Q: What does EAM (force field) give for monoclinic intermetallic TiMo5 (No. 10)?
A: The cell volume V (6 atoms) is 95.56 Å³.

Task: estimate the optB86b-vdW result for 2H-TaS2.
Answer: cell volume V 114.8 Å³ and number of atoms in the cell 6

Task: estimate the PBEsol result for tetragonal aluminum telluride Al2Te5 (No. 87).
Answer: cell volume V 426.7 Å³ and number of atoms in the cell 14

Q: What does SevenNet-l3i5 (machine-learned potential) give for monoclinic In4N2PSb (No. 8)?
A: The cell volume V is 361.0 Å³ and the number of atoms in the cell is 16.

Task: estimate the r²SCAN+rVV10 result for BaTh(PO4)2 (C2/c).
Answer: cell volume V 638.4 Å³ and number of formula units Z 4

Task: estimate the r2SCAN result for tetragonal iron aluminum germanide FeAlGe (No. 131).
Answer: cell volume V (Z = 2) 86.48 Å³ and volume per atom 14.41 Å³

Task: estimate the r²SCAN+rVV10 result for cubic barium strontium silicide BaSrSi (No. 216).
Answer: cell volume V (12 atoms) 474.7 Å³ and volume per atom 39.56 Å³

Task: estimate the r²SCAN+U+rVV10 result for triclinic Fe(CO3)(O2) (No. 1).
Answer: cell volume V (7 atoms) 74.62 Å³

Q: What does r²SCAN+U give for orthorhombic francium manganese indium fluoride FrMnInF6 (No. 74)?
A: The cell volume V (Z = 4) is 664.2 Å³ and the volume per atom is 18.45 Å³.

Q: What does r2SCAN give for Sr2CrWO6 (I4/m)?
A: The cell volume V (20 atoms) is 240.0 Å³.

Q: What does HSE06 give for SnZr3 (I4/mmm)?
A: The cell volume V is 179.9 Å³ and the number of formula units Z is 2.

Q: What does r2SCAN give for monoclinic strontium vanadium oxide Sr2V3O8 (No. 12)?
A: The cell volume V is 339.9 Å³ and the number of formula units Z is 2.

Task: estimate the MACE-MPA-0 (machine-learned potential) result for monoclinic Ge6Si (No. 12).
Answer: cell volume V (Z = 4) 639.7 Å³

Task: estimate the LDA result for β-quartz SiO2.
Answer: cell volume V (Z = 3) 120.6 Å³

Task: estimate the r²SCAN+U result for Li4Ni(PO4)2 (P21/c).
Answer: cell volume V 641.4 Å³, number of atoms in the cell 60 and volume per atom 10.69 Å³

Q: What does PBEsol give for rhombohedral scandium titanium nitride ScTiN2 (No. 166)?
A: The cell volume V (hexagonal axes) is 121.0 Å³, the number of formula units Z is 3 and the volume per atom is 10.08 Å³.

Q: What does vdW-DF-cx give for tetragonal BiOCl?
A: The cell volume V is 110.9 Å³, the number of formula units Z is 2 and the volume per atom is 18.49 Å³.

Q: What does PET-OMAD-S (machine-learned potential) give for rhombohedral intermetallic Li4PdCdIn2 (No. 160)?
A: The cell volume V (hexagonal axes, Z = 3) is 408.2 Å³.

Q: What does PBEsol give for hexagonal barium tantalum oxide Ba4Ta2O9 (No. 176)?
A: The cell volume V is 521.3 Å³ and the number of formula units Z is 2.

Task: estimate the PET-OMat-S (machine-learned potential) result for trigonal SnSi5C6 (No. 156).
Answer: cell volume V 136.9 Å³ and number of formula units Z 1

Q: What does r2SCAN give for tetragonal potassium strontium arsenide KSrAs (No. 129)?
A: The cell volume V is 228.8 Å³ and the number of formula units Z is 2.

Task: estimate the PBE result for PbSn4SeTe4 (I4mm).
Answer: cell volume V (20 atoms) 655.7 Å³

Q: What does PBE give for rhombohedral Al2CS (No. 160)?
A: The cell volume V (hexagonal axes) is 189.0 Å³, the number of formula units Z is 3 and the volume per atom is 15.75 Å³.

Task: estimate the r2SCAN result for CaC2-type BaC2.
Answer: cell volume V 138.8 Å³ and number of formula units Z 2

Task: estimate the PBEsol result for tetragonal silver copper iodide AgCu2I4 (No. 111).
Answer: cell volume V (Z = 1) 215.2 Å³

Q: What does PBE give for cubic Cr (No. 225)?
A: The cell volume V (4 atoms) is 47.30 Å³ and the volume per atom is 11.83 Å³.

Q: What does PBE give for orthorhombic ordered Ge0.75Si0.25O2 (No. 65)?
A: The cell volume V (24 atoms) is 225.5 Å³.

Task: estimate the rVV10 result for triclinic SnPbCd2Br4I4 (No. 2) (remark: doubtful: it relaxed to a cell whose proportions differ from the given one's by over 8%).
Answer: cell volume V (12 atoms) 430.7 Å³ and volume per atom 35.89 Å³

Task: estimate the PBEsol result for hexagonal zirconium nitride Zr3N (No. 182).
Answer: cell volume V (Z = 2) 141.9 Å³

Task: estimate the MACE-MPA-0 (machine-learned potential) result for Li4CaBi2 (C2/m).
Answer: cell volume V 324.4 Å³ and number of atoms in the cell 14

Task: estimate the r²SCAN+U result for BaNiCo3O8 (R-3m).
Answer: cell volume V (hexagonal axes, 39 atoms) 529.2 Å³

Task: estimate the r²SCAN+rVV10 result for delafossite AgScO2 (R-3m).
Answer: cell volume V (hexagonal axes, Z = 3) 163.7 Å³